1. Lu2ZrB6 (No. 166): PW91 density of states within about 0.4 eV of the Fermi energy 0.247 states/eV per atom
2. L10 PdAu (P4/mmm): r2SCAN (remark: doubtful) density of states within about 0.4 eV of the Fermi energy 0.847 states/eV per atom